Calculated properties

α-boron (R-3m, No. 166) (under uniaxial strain of +1.5% in the [11-20] direction) was studied in r2SCAN meta-GGA, where its wavenumber of the lowest-lying optical phonon at the Brillouin zone centre (negative if imaginary) equals 486.0 cm^-1, its ε_∞ (isotropic average) equals 9.013 and its n_∞ (orientational average) equals 3.002. Measurements on unstrained B (beta-rhombohedral, R-3m) find an electronic permittivity of 8.4 (polycrystal, short-wavelength side of the 21 um absorption band). Measurements on unstrained B (phase not stated) find a refractive index of 3.5.
hexagonal Ti6CoBi2 (P-62m, No. 189) was studied in r2SCAN meta-GGA, where its mean Ti Bader volume equals 13.3 Å^3, its mean Co Bader volume equals 22.3 Å^3 and its mean Bi Bader volume equals 31.4 Å^3.
Within r²SCAN+rVV10, orthorhombic CaIn2Se4 (Cccm, No. 66) is found to have an E above hull of 24 meV atom⁻¹, an energy of cohesion of 3.74 eV per atom and a ρ_calc of 5.08 g/cm3.
Within DFT (PBEsol), orthorhombic CrFePt6 (Pmma, No. 51) (superlattice with 2/2 periodicity) is found to have a formation energy of -0.2 eV per atom.
trigonal La2Ag2SnSi (P3m1, No. 156) was studied in r2SCAN meta-GGA (remark: metallic, and in good metals electrons carry most of the heat), where its Pugh's ratio B/G equals 1.86, its longitudinal sound velocity v_L equals 4.12 km/s, its S-wave velocity V_S equals 2.31 km/s, its average sound speed v_avg equals 2.57 km/s, its Debye temperature T_D equals 260 K and its κ_ph,min equals 0.56 W m⁻¹ K⁻¹.
tetragonal Zr2TiAu (P4/mmm, No. 123) (ε_biax = +1.6% in the (100) plane) was studied in HSE06 hybrid DFT, where its electronic DOS in a window of about ±0.2 eV centered on the Fermi energy equals 0.617 states/eV per atom, its E(ε) − E(0) equals 6.365 meV atom⁻¹ and its avg. in-plane stress (+ = tension) equals 3.067 GPa.
tetragonal Hf3FeIr2 (P4/mmm, No. 123) (ε_biax = +2.4% in the (001) plane) was studied in r2SCAN meta-GGA (remark: doubtful), where its magnetic moment per atom equals 0.2 μ_B/atom.
monoclinic Zn3Mo2O9 (P21/m, No. 11) was studied in HSE06 hybrid DFT, where its computed smallest direct gap equals 4.57 eV and its computed fundamental gap including spin–orbit effects equals 4.49 eV.
Within r2SCAN meta-GGA, hexagonal Y3MnAlS7 (P63, No. 173) (calculated at 300 K) is found to have a lattice component of thermal conductivity (κ_l) of 1.9 W m⁻¹ K⁻¹, an isotope-pure lattice thermal conductivity (LTC) of 1.9 W m⁻¹ K⁻¹, a lattice thermal conductivity κ_L for 100 nm grains of 1.4 W m⁻¹ K⁻¹, a thermal diffusivity due to phonons of 1.0 mm²/s, a constant-volume heat capacity of 1.80 MJ/(m³ K) and a heat-capacity-weighted phonon–phonon linewidth in per cent of frequency of 2.4.
Within DFT (PBEsol), LiLa2MoO6 (P21/c) is found to have a maximum atom-resolved spin moment of 0.512 Bohr magnetons.
Interstitial Ga in monoclinic Ga2Si2O7 (P21/c, No. 14) was studied in r²SCAN with HSE06 band edges (remark: further charges may be stable), where its no-phonon line energy for hole trapping by the defect in charge state +1 equals 3.28 eV, its Franck–Condon relaxation energy on hole trapping by the +1 charge state equals 1.84 eV, its mean phonon energy E_ph for capture of a hole by the +1 charge state equals 52 meV, its classical energy barrier for hole capture by multiphonon emission at charge +1 equals 0.28 eV, its luminescence peak if a centre of charge +1 captures a hole radiatively equals 1.44 eV and its photoluminescence linewidth at 300 K for recombination of a valence-band hole with the defect in charge state +1 equals 0.84 eV.
Within DFT (PBEsol), orthorhombic CaYAgSe3 (Cmcm, No. 63) is found to have a m_h* (harmonic average over directions) of 0.470 m0.